Computed values

CaGdO₂ [No. 166] by r2SCAN => Curie-Weiss temperature θCW -139 K
K₂FeF₆ [No. 12] by r2SCAN+U => Curie-Weiss temperature θCW 8.1 K
Pb₂Cu(BO₃)₂ [No. 14] by r2SCAN+U => Curie-Weiss temperature θCW 0.81 K
Rb₂VI₄Br₂ [No. 12] by r2SCAN+U+rVV10 => Curie-Weiss temperature θCW 15 K
NaV₃(PO₄)₃ [No. 46] by r2SCAN+U => Curie-Weiss temperature θCW 96 K
gamma-MnO(OH) [No. 14] by r2SCAN+U => Curie-Weiss temperature θCW -152 K
C12H8Cu3N14O6 [P-1] by r2SCAN+rVV10 => Curie-Weiss temperature θCW 58 K
MnFeTe₂ [No. 115] by r2SCAN => Curie-Weiss temperature θCW -1340 K
K₂MnTiS₄ [No. 70] by r2SCAN+rVV10 => Curie-Weiss temperature θCW 11 K
MnMoS4 [P-6m2] by r2SCAN => Curie-Weiss temperature θCW -1190 K
Rb₂MgMnCl₆ [No. 166] by r2SCAN+U+rVV10 => Curie-Weiss temperature θCW -8.3 K
CsYMnCl₆ [No. 149] by r2SCAN+U+rVV10 => Curie-Weiss temperature θCW -0.48 K
AgMnAuO₄ [No. 74] by r2SCAN+U => Curie-Weiss temperature θCW -52 K
RbNa₂MoF₆ [No. 58] by r2SCAN+U => Curie-Weiss temperature θCW -0.13 K
stannite Cu₂CoSnS₄ by r2SCAN => Curie-Weiss temperature θCW -124 K
TaV₄Ga₃ [No. 71] by r2SCAN (remark: With all its spins parallel, the crystal lies 7.1 meV per spin above this order in r2SCAN, which is far less than in the model. So its spins don't follow the model, and none of these values can be relied on) => Curie-Weiss temperature θCW 27 K